Computed values

DFT (PBEsol) run on MoWO₆ (No. 38) finished: unit-cell volume = 223.7 Å³, number of formula units Z = 2
N12 run on CoPtNi2Si5 (Imm2) finished: volume of the unit cell (Z = 2) = 236.6 Å³
r2SCAN meta-GGA run on Ba₂Mg₃Ge₄ (No. 12) finished: cell volume V (Z = 4) = 912.6 Å³
r2SCAN meta-GGA run on Mg₂GeSiN₄ (No. 82) finished: unit cell volume (16 atoms) = 177.9 Å³
DFT (PBE) run on rutile ZnF₂ (No. 136) finished: unit cell volume = 73.19 Å³, number of atoms in the cell = 6, volume per atom = 12.20 Å³
EAM (force field) run on Co₂NiCu (No. 11) finished: volume of the conventional unit cell = 89.86 Å³, number of atoms in the cell = 8, volume per atom = 11.23 Å³
r²SCAN+D3(BJ) run on C₈H₄Br₂O₂ (No. 15) finished: conventional cell volume = 826.8 Å³, number of formula units Z = 4
DFT-LDA run on MgCu₂TiTe₄ (No. 82) finished: unit cell volume = 443.6 Å³, number of formula units Z = 2
DFT (PBEsol) run on Ga₅AsSb₄ (No. 160) finished: cell volume V (hexagonal axes) = 822.3 Å³, number of atoms in the cell = 30
r2SCAN meta-GGA run on Sn₃Si₃Bi (No. 147) finished: volume of the conventional unit cell = 2043 Å³, number of atoms in the cell = 70
r²SCAN0 run on KYbSiS₄ (No. 4) finished: cell volume = 339.9 Å³, number of formula units Z = 2
r²SCAN+rVV10 run on Sn₃Sb₄ (No. 166) finished: unit cell volume (hexagonal axes) = 611.1 Å³, number of formula units Z = 3
r²SCAN+rVV10 run on Ga4SnSb2Se (I-42m) finished: volume of the unit cell (16 atoms) = 439.5 Å³
rMS-RPBEl run on LuTi2Ga4 (I4/mmm) finished: unit cell volume (Z = 2) = 243.1 Å³
r2SCAN meta-GGA run on FeB₄ (No. 71) finished: unit cell volume (Z = 2) = 72.10 Å³
SevenNet-0 (machine-learned potential) run on Rb₂ZrBrCl₅ (No. 107) finished: cell volume = 588.7 Å³, number of formula units Z = 2, volume per atom = 32.70 Å³
WC run on Al₃PAs₂ (No. 9) finished: volume of the conventional unit cell = 529.8 Å³, number of formula units Z = 4
r2SCAN meta-GGA run on BaPtO₃ (No. 221) finished: unit-cell volume = 67.35 Å³, number of formula units Z = 1
r2SCAN meta-GGA run on La3NiGa8Al2 (Pmmm) finished: volume of the conventional unit cell = 284.8 Å³, number of atoms in the cell = 14, volume per atom = 20.34 Å³
r2SCAN meta-GGA run on Rh₂SbO₆ (No. 136) finished: unit cell volume (18 atoms) = 195.7 Å³
r²SCAN0 run on Ti₄Ni₂O (No. 227) finished: volume of the conventional unit cell (112 atoms) = 1427 Å³
PET-MAD-S 1.6 (machine-learned potential) run on Tl2As2SnS6 (P-3) finished: volume of the conventional unit cell = 286.7 Å³, number of formula units Z = 1, volume per atom = 26.07 Å³
r2SCAN meta-GGA run on V₄RhPt (No. 216) finished: volume of the unit cell = 320.6 Å³, number of formula units Z = 4
r2SCAN meta-GGA run on MgZnS2 (P-4m2) finished: unit cell volume (4 atoms) = 84.21 Å³, volume per atom = 21.05 Å³